tetragonal intermetallic Cu₂AgAu₂ [P4/mbm, #127] was studied in DFT-r2SCAN, where its resistivity times mean free path along worst axis equals 15.5 ×10⁻¹⁶ Ω m². orthorhombic intermetallic BaSr₂Al₂Sn₂ [Immm, #71] was studied in DFT-r2SCAN, where its elastic constant (C11) equals 91.1 GPa, its elastic constant (C12) equals 14.8 GPa, its elastic constant (C13) equals 19.1 GPa, its elastic constant (C22) equals 66.2 GPa, its elastic constant (C23) equals 20.4 GPa and its elastic constant (C33) equals 81.5 GPa. Within r2SCAN+rVV10, orthorhombic strontium tin selenide SrSnSe₃ [Pnma, #62] is found to have a hole mass (along b) of 0.44 m_e, a hole mass (along a) of 0.67 m_e and a hole mass (along c) of 4.6 m_e. Within DFT-r2SCAN, Cu3AsTe4 [I-42m] is found to have a density of states within about 0.2 eV of the Fermi level of 0.322 states/eV per atom.